First-principles data

According to r2SCAN+U+rVV10, triclinic Br8CdCo2Tl [P-1] has a distance to the convex hull of 121 meV per atom, a DOS(E_F) of 0.24 per eV per atom, a bare linear specific-heat coefficient γ_b of 6.8 mJ/(mol K²), a D_calc of 5.06 g/cm^3 and a SOC-corrected formation energy of -0.643 eV per atom.